Computed values

We ran PBE+D3(BJ) on ZrPtS4 (P3m1) and found that its unit cell volume is 122.2 Å³ and its number of atoms in the cell is 6. When β-gallium selenide (P63/mmc) is calculated with PET-OMat-S+D3(BJ) (machine-learned potential), the unit cell volume is 196.4 Å³ and the number of formula units Z is 4. We ran r2SCAN on HfNiPd (Amm2) and found that its unit cell volume (12 atoms) is 183.7 Å³ and its volume per atom is 15.31 Å³. We ran r2SCAN on F7SbSn (P-1) and found that its unit cell volume is 261.5 Å³ and its number of atoms in the cell is 18. When ZrTiO4 (P2/c) is calculated with BLYP, the unit cell volume is 162.7 Å³ and the number of atoms in the cell is 12. We ran r2SCAN+rVV10 on cesium nitrite (Imm2) and found that its unit cell volume is 196.1 Å³ and its number of atoms in the cell is 8. When Al2Ir (P4/mmm) is calculated with LDA, the unit cell volume (Z = 1) is 49.87 Å³. When Cl4RbTl (I41/a) is calculated with r2SCAN+rVV10, the unit cell volume is 762.0 Å³ and the number of formula units Z is 4. When CrMgO6Sr2 (I4/m) is calculated with PBEsol, the unit cell volume (Z = 2) is 227.3 Å³. When Ag8As7GaSe16 (P-1) is calculated with r2SCANh, the unit cell volume is 723.5 Å³, the number of formula units Z is 1 and the volume per atom is 22.61 Å³. We ran PBEsol on M-yttrium niobate and found that its unit cell volume (Z = 4) is 289.6 Å³ and its volume per atom is 12.07 Å³. We ran vdW-DF3-opt2 on BaMnO3 (P63mc) and found that its unit cell volume is 132.8 Å³, its number of atoms in the cell is 10 and its volume per atom is 13.28 Å³.